Simulation summary

Sr₂CaGe₂ [P4/mbm, tetragonal] by DFT-r2SCAN => bulk modulus 38 GPa
MgPd₂Zn₂ [C2/m, monoclinic] by DFT-r2SCAN => bulk modulus 113 GPa
YSc5In6 [Immm] by DFT-r2SCAN => bulk modulus 69 GPa
LiSr₃MoO₆ [C2/c, monoclinic] by r2SCAN+U => bulk modulus 103 GPa